According to r²SCAN+D3(BJ), TiSnSSe₃ [P3m1, #156] has a volume of the conventional unit cell of 140.1 Å³, a number of atoms in the cell of 6 and a volume per atom of 23.36 Å³.
At the DFT (LDA) level, Rb2RuO2Cl4 [I4/mmm] shows a cell volume of 409.6 Å³, a number of atoms in the cell of 18 and a volume per atom of 22.76 Å³.